[r²SCAN, against HSE06's band edges] 15R-zinc(II) sulfide, Si_S center: donor energy level below the bottom of the conduction band = 2.38 eV, acceptor transition level relative to the valence band maximum = 1.78 eV, ionisation energy of the defect's deepest level with respect to the closer band edge = 1.64 eV
[r²SCAN] tetragonal magnesium bismuthate (Bi2MgO6) (space group P4_2/mnm, tetragonal), temperature: 300, grain: 50: r2SCAN Boltzmann-transport lattice thermal conductivity κl along the best-conducting direction at 300 K = 13.62 W/mK, average LTC at 300 K excluding isotope scattering, from r2SCAN Boltzmann transport calculations = 13.55 W/mK, four-phonon scattering rate of heat-carrying phonons normalized to their total rate at 300 K (Boltzmann equation, r2SCAN functional) = 4.8 %, MFP below which phonons contribute 50% of κ_lat at 300 K (r²SCAN, BTE) = 76.2 nm, κ_lat along the a axis at 300 K from the phonon Boltzmann equation in r2SCAN = 13.46 W/mK, lattice thermal conductivity along the b axis at 300 K (BTE, r2SCAN) = 13.46 W/mK